Calculated properties

PBEsol gives Zr3Ru6Sn2Ge (space group Immm) a unit cell volume of 381.7 Å³ and a number of formula units Z of 2.
HSE06 gives Cu1 Pd1 Zr2 (space group P4/mmm) a unit cell volume (4 atoms) of 71.86 Å³.
PET-OMat-S (machine-learned potential) gives Cu1 Hf2 Ni1 (space group Amm2) a unit cell volume (8 atoms) of 133.2 Å³ and a volume per atom of 16.64 Å³.
r2SCAN+U predicts that Zn2CoAsO6 (space group C2/c) has a unit cell volume of 403.6 Å³, a number of formula units Z of 4 and a volume per atom of 10.09 Å³.